Task: estimate the r2SCAN+rVV10 result for CsMg4P3 (No. 166).
Answer: volume of the conventional unit cell (hexagonal axes) 593.5 Å³ and number of formula units Z 3

Q: What does LAK give for Ta (No. 229)?
A: The volume of the conventional unit cell is 37.99 Å³ and the number of atoms in the cell is 2.

Q: What does r2SCAN give for FeS (No. 194)?
A: The volume of the conventional unit cell is 48.97 Å³ and the number of atoms in the cell is 4.

Task: estimate the EAM (force field) result for Fe3Ni2Pt4 (No. 44).
Answer: unit cell volume 224.4 Å³ and number of atoms in the cell 18

Q: What does vdW-DF3-opt1 give for HfHgS2 (No. 166)?
A: The unit-cell volume (hexagonal axes) is 307.6 Å³ and the number of formula units Z is 3.

Q: What does PBE give for Ti4CoNi (No. 216)?
A: The unit-cell volume (96 atoms) is 1424 Å³ and the volume per atom is 14.83 Å³.

Task: estimate the PBEsol result for Fe12PdPt3 (No. 229).
Answer: unit cell volume 396.2 Å³ and number of atoms in the cell 32

Task: estimate the r2SCAN result for V5Si3N (No. 193).
Answer: unit cell volume 212.2 Å³ and number of formula units Z 2

Q: What does r2SCAN+U+rVV10 give for ReNCl4 (No. 79)?
A: The cell volume (Z = 2) is 270.2 Å³ and the volume per atom is 22.52 Å³.

Task: estimate the PBEsol result for NbAl3 (No. 123).
Answer: cell volume V 65.55 Å³ and number of formula units Z 1

Q: What does r2SCAN give for Na3B5O9·H2O (No. 29)?
A: The unit-cell volume (80 atoms) is 750.4 Å³.

Task: estimate the PET-OMat-S (machine-learned potential) result for FeCo4Pd4Pt (Pmm2).
Answer: unit-cell volume 134.4 Å³ and number of atoms in the cell 10

Q: What does Tersoff (force field) give for GaN (No. 160)?
A: The unit cell volume (hexagonal axes, 30 atoms) is 341.4 Å³ and the volume per atom is 11.38 Å³.

Q: What does r2SCAN give for L12 YAl3 (No. 221)?
A: The unit cell volume is 76.36 Å³ and the number of formula units Z is 1.

Task: estimate the r2SCAN result for Mo25As19 (No. 8).
Answer: cell volume V (Z = 2) 1506 Å³

Q: What does r2SCAN give for CsHgAlTe3 (No. 15)?
A: The volume of the unit cell (Z = 16) is 3741 Å³.

Task: estimate the PBEsol result for AgC (No. 194).
Answer: unit-cell volume 57.34 Å³, number of atoms in the cell 4 and volume per atom 14.34 Å³

Q: What does r2SCAN give for YPtAsO6 (P-31c)?
A: The cell volume (Z = 2) is 213.3 Å³ and the volume per atom is 11.85 Å³.

Task: estimate the PBEsol result for LuDyFe4 (No. 216).
Answer: volume of the conventional unit cell (24 atoms) 347.5 Å³

Q: What does HSE06 give for Ca2ZnAsN (No. 123)?
A: The cell volume V (5 atoms) is 92.95 Å³.

Task: estimate the PET-OMAD-S+D3(BJ) (machine-learned potential) result for trigonal Se.
Answer: unit cell volume 67.20 Å³ and number of atoms in the cell 3

Task: estimate the PBE result for Be5Sc (No. 191).
Answer: unit cell volume (Z = 1) 62.39 Å³

Q: What does r2SCAN give for LaAu (No. 63)?
A: The unit cell volume is 221.8 Å³, the number of formula units Z is 4 and the volume per atom is 27.73 Å³.

Q: What does r2SCAN give for SrCeCu2Ge2 (No. 164)?
A: The unit cell volume is 128.8 Å³ and the number of formula units Z is 1.

Q: What does EAM (force field) give for MoAl3 (No. 139) (remark: doubtful: it relaxed to a cell whose proportions differ from the given one's by over 8%)?
A: The conventional cell volume is 136.1 Å³, the number of formula units Z is 2 and the volume per atom is 17.01 Å³.

Q: What does PBEsol give for Al5N4As (No. 82)?
A: The unit-cell volume is 245.2 Å³ and the number of atoms in the cell is 20.

Task: estimate the r2SCAN result for CaAl2Si2-type BaCd2As2 (P-3m1).
Answer: cell volume (Z = 1) 138.3 Å³

Task: estimate the r2SCAN result for Y2Cu3In5 (No. 72).
Answer: cell volume V 847.6 Å³ and number of atoms in the cell 40

Task: estimate the PET-OMat-S (machine-learned potential) result for Sm2NiZnO6 (No. 12).
Answer: volume of the unit cell (20 atoms) 227.7 Å³

Q: What does HSE06 give for ScNb3C2P2 (No. 156)?
A: The unit cell volume (Z = 1) is 109.9 Å³ and the volume per atom is 13.73 Å³.

Task: estimate the BLYP result for Sr2HgP2 (I4/mmm).
Answer: unit cell volume 330.9 Å³ and number of formula units Z 2

Q: What does PBE+D3(BJ) give for Hf2ZrS3Se3 (No. 8)?
A: The cell volume V is 413.9 Å³, the number of formula units Z is 2 and the volume per atom is 23.00 Å³.